crystal & symmetry & method & magnetic moment [μB/formula unit] \\
\hline
monoclinic C$_3$Cr$_5$Mg$_2$ & Pm & r2SCAN & 0.1 \\
tetragonal CeMnSi & P4/nmm & r2SCAN & 0.00 \\
SrTiAsO & P63mc & r2SCAN & 1.0 \\
triclinic CsO$_4$TlW & P$\bar{1}$ & r2SCAN & 0.00 \\